Computed values

RuCo2Ni (space group Cm), +4.5% biaxial strain in the (010) plane; PBEsol; maximum distance from Co to its first-shell neighbors 2.638 angstrom; (010) out-of-plane strain -2.344 %